HfVFe (Amm2) was studied in r²SCAN, where its theoretical band gap in the presence of spin-orbit coupling equals 0.00 eV.

Within HSE06, Ta2VO3(AsO4)3 (P-1, triclinic) is found to have a theoretical band gap in the presence of spin-orbit coupling of 3.47 eV.